Task: estimate the hybrid DFT (HSE06) result for NaBeSb (P6_3/mmc).
Answer: total spin moment 0.00 μB per formula unit

Q: What does DFT (r2SCAN) give for Sc3Cu2Ga2 (Immm)?
A: The total spin moment is 0.52 μB per formula unit.

Q: What does r2SCAN+rVV10 give for Li2CdSnS4 (P2_1)?
A: The total spin moment is 0.00 μB per formula unit.

Q: What does r2SCAN+rVV10 give for HgNbS2 (P6_3/mmc)?
A: The total spin moment is 0.00 μB per formula unit.

Q: What does DFT (PBEsol) give for Cd2GaBi5 (Cm)?
A: The total spin moment is 0.00 μB per formula unit.

Task: estimate the DFT (r2SCAN) result for GdCu5In (Pnma) (remark: the magnetic order is undecided).
Answer: total spin moment 0.00 μB per formula unit

Q: What does r2SCAN+rVV10 give for Ba5(BO3)3Br (Pnma)?
A: The total spin moment is 0.00 μB per formula unit.

Task: estimate the RPBE result for MoOS (F-43m) (remark: doubtful: the cells may differ in a second way, such as a distortion that only some of them made, so their differences needn't come from the stated change; another spin order may be lower).
Answer: total spin moment 2.00 μB per formula unit